First-principles data

Formula, Symmetry, Functional, Result
Sr6GaP5, P63/mcm, PBEsol, unit cell volume (24 atoms) 742.3 Å³
In4NP2As, P3m1, PBEsol, unit cell volume 374.7 Å³; number of formula units Z 2
BaLa5S8, I-4, r2SCAN+D4, unit cell volume (28 atoms) 687.3 Å³; volume per atom 24.55 Å³
CaPt4Si4, I422, r2SCAN, unit cell volume (18 atoms) 320.0 Å³
Ca3Ga4MoO12, Ia-3, LDA, unit cell volume 1826 Å³; number of formula units Z 8
WFe3Ni4, I4/mmm, MACE-MPA-0 (machine-learned potential), unit cell volume (16 atoms) 186.6 Å³
CoAgAl2, P4mm, PBEsol, unit cell volume 56.23 Å³; number of formula units Z 1
CuAuAl2Se4, I-4, PET-OMAD-S (machine-learned potential), unit cell volume 360.5 Å³; number of atoms in the cell 16
PbGeSi4, P3m1, PET-MAD-S 1.6 (machine-learned potential), unit cell volume (6 atoms) 142.2 Å³
LiSb2(PO4)3, P21/c, r2SCAN+rVV10, unit cell volume 912.2 Å³; number of formula units Z 4; volume per atom 12.67 Å³
SmPdSn, P-62m, PBE, unit cell volume (9 atoms) 205.7 Å³
Zn2Ga2Sn2Bi5Sb, C2, r2SCAN, unit cell volume 800.6 Å³; number of atoms in the cell 24
GaAlPSb, R3m, MACE-MPA-0 (machine-learned potential), unit cell volume (hexagonal axes) 298.1 Å³; number of formula units Z 3; volume per atom 24.84 Å³
CsIrTe2, P-3m1, optB86b-vdW, unit cell volume 123.6 Å³; number of atoms in the cell 4; volume per atom 30.91 Å³
Zr2NbIr, P4/mmm, r2SCAN, unit cell volume 74.36 Å³; number of atoms in the cell 4
SrNiAu2, R3m, r2SCAN, "unit cell volume (hexagonal axes, Z = 3) 268.6 Å³"